Simulation summary

formula & symmetry & system & theory & result \\
\hline
monoclinic BaNiNpO$_{6}$ & C2, #5 & 600 K & r2SCAN+U & a-axis lattice thermal conductivity 1.7 W/(m·K); b-direction phonon thermal conductivity k$_{ph}$ 1.8 W/(m·K); lattice thermal conductivity along the c axis 1.3 W/(m·K) \\
tetragonal Ti$_{2}$ReHg & P4/mmm, #123 & - & DFT-r2SCAN & modulus of the rhenium nuclear quadrupole coupling e²Qq/h 1193 MHz; highest-frequency Re NQR line 358 MHz \\
rhombohedral Ni$_{5}$AuSn$_{6}$ & R$\bar{3}$, #148 & at p = 8 GPa & DFT (LDA) & cell volume per atom 16.4 A^3/atom \\
L12 YPt$_{3}$ & Pm$\bar{3}$m, #221 & - & PBEsol+SOC & plasma frequency ω$_{p}$ 4.5 eV; root mean square electron velocity on the Fermi surface 0.40 ×10⁶ m/s; logarithmic moment ω$_{ln}$ of the Eliashberg function 12 meV; ħω̄_2 14 meV; λ⟨ω²⟩ 51 meV²; phonon energy at which the cumulative electron-phonon coupling λ(ω) reaches half its total 13 meV \\
orthorhombic BaSrCuGe$_{3}$ & Fmmm, #69 & - & DFT-r2SCAN & CIELAB lightness 71; a* value -1; CIELAB yellow-blue coordinate b* 0.00; colour coordinate C* (CIELAB) 1 \\
monoclinic Na$_{3}$LiNp$_{2}$S$_{6}$ & C2/m, #12 & - & DFT-r2SCAN & largest on-site spin moment (sphere-integrated) 2.93 Bohr magnetons \\
ZrRuRhIn & F-43m & - & DFT-r2SCAN & unscreened plasma frequency 1.93 eV; RMS Fermi velocity 5.11 ×10⁵ m/s; figure of merit ρ$_{0λ}$ 72.2 ×10⁻¹⁶ Ω m² \\
monoclinic La$_{2}$Mg$_{3}$Co$_{2}$Al & Cm, #8 & - & DFT-r2SCAN & shear modulus μ 29.9 GPa; Young's modulus 75.5 GPa; Poisson's ratio (μ) 0.26; density 4.85 g/cm³; B 52.8 GPa; universal anisotropy factor A$_{U}$ 1.0 \\
tetragonal Mg$_{2}$PdAg & P4/mmm, #123 & - & DFT-r2SCAN & nearest-neighbour Mg–Ag distance 2.80 Å; nearest-neighbour Mg–Pd distance 2.80 Å \\
hexagonal Y$_{3}$MgAlS$_{7}$ & P6$_{3}$, #173 & - & DFT-r2SCAN & in-plane (ab) electron effective mass 2.8 m0; electron effective mass m$_{e}$* along the c direction 0.93 m0 \\
MgB2O4 & C2/c & - & DFT-HSE06 & calculated minimum direct band gap 7.86 eV \\
cubic Cs$_{3}$In$_{5}$Cl$_{12}$ & Im$\bar{3}$m, #229 & - & r2SCAN+rVV10, from the Fermi surface & mean free-carrier plasma frequency ω$_{pl}$ 2.99 eV \\